We ran PBEsol+DMFT on Ti_Fe in rhombohedral FeLa₂LiO₆ in R3̄ (1 in every 4 substituted) (remark: not the ground state) and found that its maximum dynamically screened moment of a d shell in the paramagnetic state is 2.792 Bohr magnetons and its largest equal-time local magnetic moment of any d shell is 3.071 Bohr magnetons. We ran r²SCAN on tetragonal AgZrHf in I4mm and found that its shortest Hf–Ag bond length is 2.97 Å and its shortest Zr–Ag bond length is 3.06 Å. We ran r²SCAN on CoSn in P6/mmm and found that its modulus of rigidity (G) is 65 GPa and its E-modulus is 163 GPa. When the 99Ru Mössbauer spectrum of tetragonal CuRu₄Zr₅ in P4/mmm is calculated with r²SCAN, the average Mössbauer isomer shift (IS) referenced to ruthenium metal is -0.02 mm/s. When monoclinic Rb₃OsO₆H₂ in P2₁/m is calculated with r²SCAN, the formation energy relative to the convex hull is 1 meV/atom, the atomisation energy per atom is 4.13 eV per atom, the theoretical density is 4.68 g/cm^3 and the spin-orbit-corrected formation energy per atom is -1.459 eV per atom. We ran r²SCAN on orthorhombic Ta₂As in Pnnm and found that its DOS at EF is 0.41 per eV per atom. We ran rev-vdW-DF2 on Ni5SiSe2 in I4/mmm and found that its cell volume per atom is 14.1 A^3/atom. When the LaₓY₁₋ₓScO₃ (x = 0.5)/K₀.₅Ag₀.₅Ta₀.₅Nb₀.₅O₃ heterojunction, (001) orientation, at the in-plane lattice constant of K₀.₅Ag₀.₅TaO₃ is calculated with a dielectric-dependent hybrid + SOC, the valence band step from the second layer to the first layer is -0.404 eV, the calculated band gap Eg of the first layer is 6.35 eV and the calculated band gap Eg of the second layer is 3.11 eV. When Ca6SbAs3 in Cmc21 is calculated with r²SCAN+rVV10, the b-axis hole effective mass is 0.82 m₀, the hole effective mass along [100] is 1.3 m₀ and the hole effective mass along c is 1.9 m₀. We ran AK13 on rhombohedral ordered Ba₀.₅Sr₀.₅Te in R3m and found that its average ε∞ is 4.744, its isotropically averaged refractive index n(λ → ∞) is 2.178 and its linear birefringence (e-ray index minus o-ray index) is 0.094. When TiNi3Al2 in P-3m1 is calculated with r²SCAN, the cell volume per atom is 12.3 A^3/atom. We ran r²SCAN+U on the (100) surface of CaMn4Si5O15 in P-1 (ending in MnO over O, from the bulk band edges) and found that its surface electron affinity (EA) is 2.48 eV. We ran r²SCAN on skutterudite IrSb₃ and found that its shortest Ir–Sb bond length is 2.64 Å. When Cs2LiNbTe4 in Fddd is calculated with r²SCAN+rVV10, the electric field gradient Vzz at Te is 1.17 ×10²¹ V/m² and the Te quadrupolar asymmetry parameter ηQ is 0.88. When Nowotny–Juza MgLiAs is calculated with r²SCAN shifted to the HSE06 gap, the direct contribution to the absorption coefficient at 589 nm is 0.00 per μm and the limiting efficiency of a 0.5-micrometre-thick solar cell based on the direct absorption spectrum is 8.4 %. We ran HSE on trigonal K₂TiAs₂O₈ in P3̄ and found that its calculated bandgap is 4.88 eV. We ran r²SCAN on orthorhombic Cu₃Ba₂O₅ in Immm and found that its Ba RMS displacement per axis at 298 K is 0.085 Å, its Cu RMS displacement per axis at 298 K is 0.083 Å and its O RMS displacement per axis at 298 K is 0.098 Å. When orthorhombic MgRb₂Te₂ in Ibam is calculated with perturbation theory (r²SCAN), the ε∞ used in AMSET is 3.9. When tetragonal MnBaAs in P4/nmm is calculated with rVV10, the calculated bandgap is 0.00 eV. When monoclinic Cr₂P₃O₁₁ in C2/c (at T = 600 K) is calculated with r²SCAN+U, the frequency below which phonons contribute 50% of κL in 100 nm grains is 77 1/cm and the frequency below which phonons contribute 90% of κL in 100 nm grains is 256 1/cm. We ran r²SCAN on amorphous Sn50In18Si18Ga14 oxide (remark: a learned potential made the glass) and found that its static dielectric constant is 12.106. We ran r²SCAN on hexagonal GaNiNb in P6̄m2 and found that its DOS at EF is 0.51 per eV per atom. When tetragonal PtNb₂ in I4/mcm (external pressure of 12 GPa) is calculated with PET-MAD-S 1.6 (machine-learned potential), the lowest optical-branch frequency at the BZ center (negative for an imaginary mode) is 91.79 1/cm. When monoclinic In₄Au₂Sr₃ in C2/m is calculated with r²SCAN, the L* value is 82, the a* value is -3, the b* value is 8 and the C*ab is 9. We ran r²SCAN on monoclinic MgBa₂O₃(101̄) surface in C2/c (BaMg termination above BaO₂, from the bulk band edges) and found that its surface electron affinity (EA) is -0.38 eV. When zinc-blende GaSb in F-43m (+2% biaxial strain in the (001) plane) is calculated with M06-SX, the cell volume per atom is 29.1 A^3/atom. When tetragonal CoLa₂BaS₅ in I4/mcm (at T = 600 K) is calculated with r²SCAN, the phonon frequency at which cumulative κ_lat reaches 50% of the total is 40 1/cm and the phonon frequency at which cumulative κ_lat reaches 90% of the total is 136 1/cm. When monoclinic Ga₂ZnSe₂S₂ in C2 is calculated with r²SCAN (remark: signs depend on the cell's orientation), the ionic contribution to the electro-optic coefficient r43 is 0.46 pm/V, the ionic contribution to the electro-optic coefficient r12 is -0.31 pm/V, the ionic contribution to the electro-optic coefficient r32 is 0.24 pm/V, the ionic contribution to the electro-optic coefficient r61 is -0.17 pm/V, the ionic contribution to the electro-optic coefficient r41 is -0.10 pm/V and the ionic contribution to the electro-optic coefficient r63 is -0.07 pm/V. We ran GGA-PBEsol on tetragonal HfRb₄S₄ in I4̄2m (external pressure of 1 GPa) and found that its cell volume per atom is 38.6 A^3/atom. We ran r²SCAN+rVV10 on the tetragonal PdSe (001)/PbFCl-type CaHBr (001) interface and found that its interfacial work of separation is 0.357 J/m^2, its minimum atom–atom distance between film and substrate is 2.68 Å and its interface dipole is 0.598 eV. We ran r²SCAN + SOC on monoclinic C₁₈H₄N₂O₄ in P2₁/c and found that its VB spin splitting is 0.00 meV, its valence-band spin-splitting coefficient α is 0.00 eV Å, its conduction band spin-splitting energy is 0.00 meV and its conduction band spin splitting parameter αc is 0.00 eV Å. When orthorhombic CdSiAsP in I2₁2₁2₁ is calculated with r²SCAN, the avg. Bader vol. (Cd) is 21.6 Å³, the avg. Bader vol. (Si) is 11.1 Å³, the avg. Bader vol. (As) is 29.3 Å³ and the avg. Bader vol. (P) is 28.3 Å³.